Computed values

Calculations on GaNi$_2$La$_2$ [Immm, orthorhombic] with SevenNet-l3i5 (machine-learned potential) yield a Hill shear modulus of 16.66 GPa, a VRH Young's modulus of 46.81 GPa, a polycrystalline Poisson's ratio ν (Hill average) of 0.405, a longitudinal wave velocity of the polycrystalline aggregate of 3.736 km/s, a polycrystalline transverse sound velocity of 1.492 km/s and an elastic-constant Debye temperature T$_D$ of 183.5 K.

With PBEsol, we obtain for NbPtGa [F-43m] a Hill shear modulus of 72.11 GPa, a VRH Young's modulus of 191.4 GPa, an elastic stiffness c11 of 250.9 GPa, an elastic stiffness c12 of 150.9 GPa and an elastic stiffness c44 of 92.12 GPa.

Calculations on BiIn$_5$Se$_4$ [Immm, orthorhombic] with PET-OMat-S (machine-learned potential) yield a Hill shear modulus of 14.10 GPa, a VRH Young's modulus of 38.08 GPa, a polycrystalline Poisson's ratio ν (Hill average) of 0.351, a longitudinal wave velocity of the polycrystalline aggregate of 3.032 km/s, a polycrystalline transverse sound velocity of 1.454 km/s and an elastic-constant Debye temperature T$_D$ of 161.5 K.

Calculations on MoV$_6$ [R$\bar{3}$, rhombohedral] with MACE-MPA-0 (machine-learned potential) yield a Hill shear modulus of 37.58 GPa, a VRH Young's modulus of 105.8 GPa, an elastic stiffness c11 of 239.1 GPa, an elastic stiffness c12 of 167.0 GPa, an elastic stiffness c13 of 172.2 GPa and an elastic stiffness c33 of 235.9 GPa.

Calculations on In4PAs2Sb [I-4] with PET-OMAD-S (machine-learned potential) yield a Hill shear modulus of 24.71 GPa, a VRH Young's modulus of 64.14 GPa, an elastic stiffness c11 of 74.06 GPa, an elastic stiffness c12 of 42.79 GPa, an elastic stiffness c13 of 41.89 GPa and an elastic stiffness c33 of 74.10 GPa.

With r2SCAN, we obtain for Cu$_2$Au$_2$Cs$_4$TeSe$_2$S [P1, triclinic] a Hill shear modulus of 5.61 GPa, a VRH Young's modulus of 14.93 GPa, a mixing enthalpy with respect to Cm Cs$_2$AuCuTeSe and Cm Cs$_2$AuCuSeS of 3.831 meV/atom, a polycrystalline Poisson's ratio ν (Hill average) of 0.332, a longitudinal wave velocity of the polycrystalline aggregate of 2.143 km/s and a polycrystalline transverse sound velocity of 1.075 km/s.

Calculations on Hg$_3$AgNb$_6$ [Amm2, orthorhombic] with PET-OMat-S (machine-learned potential) yield a Hill shear modulus of 33.54 GPa, a VRH Young's modulus of 91.45 GPa, a polycrystalline Poisson's ratio ν (Hill average) of 0.363, a longitudinal wave velocity of the polycrystalline aggregate of 3.791 km/s, a polycrystalline transverse sound velocity of 1.756 km/s and an elastic-constant Debye temperature T$_D$ of 219.4 K.

With PET-MAD-S 1.6+D3(BJ) (machine-learned potential), we obtain for In$_2$TeS$_4$ [C2/m, monoclinic] a Hill shear modulus of 12.59 GPa, a VRH Young's modulus of 31.67 GPa, a Γ-point frequency of the computational cell's topmost phonon branch of 361.4 cm-1 and a polycrystalline Poisson's ratio ν (Hill average) of 0.258.

With PET-MAD-S 1.6 (machine-learned potential), we obtain for Nb$_2$ZrHfGe$_2$ [I4mm, tetragonal] a Hill shear modulus of 43.96 GPa, a VRH Young's modulus of 118.8 GPa, an elastic stiffness c11 of 163.3 GPa, an elastic stiffness c12 of 156.0 GPa, an elastic stiffness c13 of 70.84 GPa and an elastic stiffness c33 of 280.4 GPa.

Calculations on LiKSe [P4/nmm, tetragonal] with LDA yield a Hill shear modulus of 18.72 GPa, a VRH Young's modulus of 46.88 GPa, an elastic stiffness c11 of 61.42 GPa, an elastic stiffness c12 of 11.50 GPa and an elastic stiffness c13 of 22.11 GPa.

With PBEsol, we obtain for Al$_2$In$_3$SbSe$_6$ [C2/m, monoclinic] a Hill shear modulus of 20.45 GPa, a VRH Young's modulus of 53.84 GPa, a polycrystalline Poisson's ratio ν (Hill average) of 0.317, a longitudinal wave velocity of the polycrystalline aggregate of 3.660 km/s, a polycrystalline transverse sound velocity of 1.897 km/s and an elastic-constant Debye temperature T$_D$ of 218.5 K.

With SevenNet-0 (machine-learned potential), we obtain for Bi$_2$InAu$_2$ [P2$_1$/m, monoclinic] (remark: doubtful: it relaxed to a cell whose proportions differ from the given one's by over 8%) a Hill shear modulus of 5.34 GPa, a VRH Young's modulus of 15.48 GPa, a polycrystalline Poisson's ratio ν (Hill average) of 0.448, a longitudinal wave velocity of the polycrystalline aggregate of 2.232 km/s, a polycrystalline transverse sound velocity of 0.682 km/s and an elastic-constant Debye temperature T$_D$ of 77.33 K.

With PBEsol, we obtain for ordered In$_{0.8}$Ga$_{0.2}$N [R$\bar{3}$m, rhombohedral] a Hill shear modulus of 87.23 GPa, a VRH Young's modulus of 226.2 GPa, an elastic stiffness c11 of 302.7 GPa, an elastic stiffness c12 of 154.7 GPa and an elastic stiffness c13 of 96.28 GPa.

Calculations on Ni$_3$CoScMg [R3m, rhombohedral] with PET-OMat-S (machine-learned potential) yield a Hill shear modulus of 64.14 GPa, a VRH Young's modulus of 165.3 GPa, a Γ-point frequency of the computational cell's topmost phonon branch of 338.3 cm-1, a mixing enthalpy with respect to F$\bar{4}$3m MgScNi$_4$ and F$\bar{4}$3m MgScCo$_4$ of 23.88 meV/atom, a polycrystalline Poisson's ratio ν (Hill average) of 0.288 and a longitudinal wave velocity of the polycrystalline aggregate of 5.842 km/s.

Calculations on Sn$_2$Ni$_3$Pd$_4$ [C2/m, monoclinic] with PET-OMat-S (machine-learned potential) yield a Hill shear modulus of 43.58 GPa, a VRH Young's modulus of 119.6 GPa, a polycrystalline Poisson's ratio ν (Hill average) of 0.372, a longitudinal wave velocity of the polycrystalline aggregate of 4.529 km/s, a polycrystalline transverse sound velocity of 2.044 km/s and an elastic-constant Debye temperature T$_D$ of 279.3 K.

With SevenNet-l3i5 (machine-learned potential), we obtain for ordered Hf$_{0.5}$Ti$_{0.5}$F$_3$ [Fm$\bar{3}$m, cubic] (remark: doubtful: the cell is unstable against strain in DFT) a Hill shear modulus of 18.67 GPa, a VRH Young's modulus of 48.92 GPa, an elastic stiffness c11 of 144.5 GPa, an elastic stiffness c12 of -7.80 GPa, an elastic stiffness c44 of 3.09 GPa and a polycrystalline Poisson's ratio ν (Hill average) of 0.310.

Calculations on AlCaCuSe$_3$ [Cm, monoclinic] with SevenNet-l3i5 (machine-learned potential) yield a Hill shear modulus of 8.98 GPa, a VRH Young's modulus of 25.41 GPa, a polycrystalline Poisson's ratio ν (Hill average) of 0.415, a longitudinal wave velocity of the polycrystalline aggregate of 3.962 km/s, a polycrystalline transverse sound velocity of 1.511 km/s and an elastic-constant Debye temperature T$_D$ of 172.6 K.

Calculations on LaCdSrBaTe$_4$ [P2/m, monoclinic] with PET-OMat-S (machine-learned potential) yield a Hill shear modulus of 14.44 GPa, a VRH Young's modulus of 37.58 GPa, a polycrystalline Poisson's ratio ν (Hill average) of 0.301, a longitudinal wave velocity of the polycrystalline aggregate of 3.027 km/s, a polycrystalline transverse sound velocity of 1.615 km/s and an elastic-constant Debye temperature T$_D$ of 161.2 K.

Calculations on SnTiZr$_2$O$_8$ [Pmma, orthorhombic] with rigid-ion Morse (force field) yield a Hill shear modulus of 115.3 GPa, a VRH Young's modulus of 298.7 GPa, a Γ-point frequency of the computational cell's topmost phonon branch of 957.9 cm-1, a polycrystalline Poisson's ratio ν (Hill average) of 0.295, a longitudinal wave velocity of the polycrystalline aggregate of 8.514 km/s and a polycrystalline transverse sound velocity of 4.589 km/s.

Calculations on Al$_6$N$_2$P$_3$As [P3m1, trigonal] with MACE-MPA-0 (machine-learned potential) yield a Hill shear modulus of 38.66 GPa, a VRH Young's modulus of 102.8 GPa, an elastic stiffness c11 of 138.0 GPa, an elastic stiffness c12 of 71.08 GPa, an elastic stiffness c13 of 73.06 GPa and an elastic stiffness c33 of 212.0 GPa.

Calculations on InAg$_2$Au [I4/mmm, tetragonal] with MACE-MPA-0 (machine-learned potential) yield a Hill shear modulus of 19.25 GPa, a VRH Young's modulus of 53.72 GPa, an elastic stiffness c11 of 101.3 GPa, an elastic stiffness c12 of 85.53 GPa, an elastic stiffness c13 of 71.97 GPa and an elastic stiffness c33 of 109.9 GPa.

With PBEsol, we obtain for In$_2$CaS$_3$O [Cm, monoclinic] a Hill shear modulus of 31.29 GPa, a VRH Young's modulus of 79.61 GPa, a polycrystalline Poisson's ratio ν (Hill average) of 0.272, a longitudinal wave velocity of the polycrystalline aggregate of 4.793 km/s and a polycrystalline transverse sound velocity of 2.683 km/s.

Calculations on AgK$_2$Rb$_3$Sb$_2$ [R$\bar{3}$m, rhombohedral] with PET-OMAD-S+D3(BJ) (machine-learned potential) yield a Hill shear modulus of 8.68 GPa, a VRH Young's modulus of 22.44 GPa, an elastic stiffness c11 of 35.84 GPa, an elastic stiffness c12 of 12.84 GPa, an elastic stiffness c13 of 5.80 GPa and an elastic stiffness c33 of 41.65 GPa.

Calculations on Sn$_3$InAu$_4$ [Pmm2, orthorhombic] with PET-MAD-S 1.6 (machine-learned potential) yield a Hill shear modulus of 20.31 GPa, a VRH Young's modulus of 56.08 GPa, a polycrystalline Poisson's ratio ν (Hill average) of 0.381, a longitudinal wave velocity of the polycrystalline aggregate of 3.031 km/s, a polycrystalline transverse sound velocity of 1.330 km/s and an elastic-constant Debye temperature T$_D$ of 157.7 K.